Simulation summary

Crystal, Space group, Functional, Remark, Result
titanium(II) oxide, Fm3̄m, PBE, -, total magnetic moment 0.00 μB/formula unit
Fe₈Au, C2/m, r2SCAN, another spin order may be lower, total spin moment 21.69 μB/formula unit
MgCo2O3, P3m1, PBE, another spin order may be lower, net magnetic moment 5.99 μB per formula unit
tribarium tungstate, Fm3̄m, r2SCAN, -, net magnetic moment 0.00 μB/formula unit
Fr₂HfCl₆, Fm3̄m, r2SCAN, -, total magnetic moment per formula unit 0.00 μB
BaSrBi₂O₆, R3, r2SCAN, -, magnetic moment 0.00 μB/formula unit
LaNiAsO₆, P312, r2SCAN, -, net moment per formula unit 0.00 μB
CsK₃Si₂As₄, Pmma, r2SCAN+rVV10, -, magnetic moment 0.00 μB per formula unit
Ta₃N, I4/mmm, r2SCAN, -, net moment 0.00 μB/formula unit
C4H10Cl4NbS2, P21, r2SCAN+rVV10, -, total magnetic moment 1.00 μB per formula unit
Sr₄HgAs₂S₂, I4/mmm, r2SCAN, -, total spin moment 0.00 μB per formula unit
iron dibromide, P3̄m1, vdW-DF-cx, in its own antiferromagnetic order, net magnetic moment 0.00 μB/formula unit